Calculated properties

[r2SCAN+U] iron cobaltite in Imma, (011) face, terminated by a half layer of Fe, with Co beneath: surface energy = 1.8 J/m2
[r2SCAN] RuAsTe in P2_1/c, (001) face: surface energy = 1.1 J/m2